DFT results

the thorium chromium silicide ThCr₂Si₂ (space group I4/mmm) was studied in DFT (r2SCAN), where its average Bader charge of Th equals 1.69 e, its average Bader charge of Cr equals 0.42 e and its average Bader charge of Si equals -1.27 e.
Within DFT (r2SCAN), the Ca-Cu-Ga compound CaCu₂Ga₃ (space group P6/mmm) is found to have an average Bader charge of Ca of 1.37 e, an average Bader charge of Cu of -0.34 e and an average Bader charge of Ga of -0.23 e.
the lanthanum gallium silicide La₃Ga₃Si₂ (space group Cmcm) was studied in DFT (r2SCAN), where its average Bader charge of La equals 1.36 e, its average Bader charge of Ga equals -0.65 e and its average Bader charge of Si equals -1.06 e.
Within DFT (r2SCAN), LaTiSbO6 (space group P-31c) is found to have an average Bader charge of La of 2.32 e, an average Bader charge of Ti of 2.36 e, an average Bader charge of Sb of 3.07 e and an average Bader charge of O of -1.29 e.